Simulation summary

amorphous Te-Se-Ge (14 at.% Se and 5 at.% Ge, balance Te) / r²SCAN+rVV10 / density: 5.537 g cm⁻³ / Young's modulus (Y): 18.614 GPa / ⟨CN⟩: 2.283 / bond length (mean): 2.749 Å / formation energy: 0.087 eV per atom
rhombohedral KZn2UCl8 in R-3, No. 148 / r²SCAN+U / electron effective mass m<sub>n</sub>* (density of states): 3.5 m₀ / effective density of states at the conduction band edge at 300 K: 1.7e+20 cm^-3 / energy distance to the next-lowest conduction band with the same spin orientation: 0.03 eV / energy separation to the opposite-spin conduction band minimum: 0.41 eV / valence band DOS mass: 29 m₀ / effective density of states in the valence band at 300 K: 3.9e+21 cm^-3
Pb<sub>3</sub>U<sub>2</sub>Se<sub>8</sub> in #12 / r²SCAN+rVV10 / heat of formation: -0.92 eV per atom
CrPd<sub>2</sub>Cu<sub>2</sub> in #12 / r²SCAN / Cr 3d projected DOS at the Fermi level (states/eV per Cr atom): 0.65 / Pd 4d projected DOS at the Fermi level (states/eV per Pd atom): 0.28 / Cu 3d projected DOS at the Fermi level (states/eV per Cu atom): 0.11
Ni<sub>3</sub>RuSi<sub>4</sub> in #6 / r²SCAN / average imaginary part of the interband relative permittivity (800–2500 nm): 19
CaCr<sub>2</sub>S<sub>4</sub> in #74 / r²SCAN / magnetization: 0.51 T
UNI in #129 / r²SCAN+D3(BJ) / max. atomic spin moment m<sub>s</sub>: 1.618 Bohr magnetons
Ti<sub>6</sub>O<sub>11</sub> in #1 / r²SCAN+U (remark: without LO-TO splitting) / highest phonon wavenumber at q = 0 (without LO–TO splitting): 800 cm-1